Calculated properties

r2SCAN gives Ti₁₁Ag₆ (space group I4/mmm, no. 139) a unit-cell volume (Z = 2) of 582.8 Å³.

r²SCAN+rVV10 predicts that Bi4Te3S3 (space group R3m) has a unit-cell volume (hexagonal axes, 30 atoms) of 909.6 Å³.

r2SCAN gives Co₆H (space group C2/m, no. 12) a unit-cell volume (Z = 2) of 135.0 Å³.

PBE+D3(BJ) gives NbAsBr (space group P3m1, no. 156) a unit-cell volume of 63.21 Å³, a number of formula units Z of 1 and a volume per atom of 21.07 Å³.

PBE+U predicts that Eu2Pd3AuSi4 (space group P-4m2) has a unit-cell volume of 187.0 Å³ and a number of formula units Z of 1.

r2SCAN predicts that Al₃C (space group P2₁/m, no. 11) has a unit-cell volume (80 atoms) of 1107 Å³.

r2SCAN gives ScIrGa₂ (space group Cmcm, no. 63) a unit-cell volume (16 atoms) of 267.4 Å³.

r2SCAN gives Y₂Sc₃S₆ (space group C2/m, no. 12) a unit-cell volume of 454.7 Å³, a number of formula units Z of 2 and a volume per atom of 20.67 Å³.

PET-OMat-S (machine-learned potential) predicts that Ni₃Ag₃Sn₂ (space group Pm, no. 6) has a unit-cell volume (8 atoms) of 128.2 Å³.

LDA predicts that BaGaBi (space group P3m1, no. 156) has a unit-cell volume of 94.68 Å³ and a number of atoms in the cell of 3.

PBE0 gives Ba₃MgSb₂O₉ (space group P6₃/mmc, no. 194) a unit-cell volume of 428.1 Å³ and a number of formula units Z of 2.

GFN1-xTB (tight binding) predicts that TaMo₃Se₈ (space group P-6m2, no. 187) has a unit-cell volume (Z = 1) of 237.9 Å³ and a volume per atom of 19.82 Å³.

PBE predicts that defect chalcopyrite Hg2SnSe4 (space group I-4) has a unit-cell volume of 420.8 Å³, a number of atoms in the cell of 14 and a volume per atom of 30.06 Å³.

PBEsol predicts that NbW₂MoSi₈ (space group Cmmm, no. 65) has a unit-cell volume (24 atoms) of 326.4 Å³.

PBEsol gives CoPtSi (space group P4/nmm) a unit-cell volume (6 atoms) of 74.71 Å³ and a volume per atom of 12.45 Å³.

PET-OMAD-S (machine-learned potential) gives PbSi₅C₆ (space group C222, no. 21) a unit-cell volume (24 atoms) of 273.4 Å³.